Simulation summary

Compound; Symmetry; Theory; Remark; Result
monoclinic Sr2Hf3O8; C2/m; DFT-HSE06; -; "theoretical max. energy gap near E_F 5.954 eV; theoretical E_gap (HOMO-LUMO) 5.954 eV"
WPt2Zn; P4/mmm; DFT-r2SCAN; -; "bare Drude plasma energy 5.96 eV; lowest unscreened intraband plasma energy over electric-field directions 5.22 eV; Q_LSP (−ε′/ε″) at 633 nm 0.26; solar absorptance of an opaque sample 37 %; fraction of daylight transmitted by a 10-nm-thick film 23 %; spectral width of the hyperbolic regime 0.00 eV"
amorphous Ta52Ba19Ti17Nb12 oxide; -; r²SCAN+rVV10; a learned potential made the glass; density 6.34 g/cm^3
orthorhombic CaYO(BO3); Pnma; perturbation theory (r²SCAN); -; ε_inf specified in the AMSET settings 3.1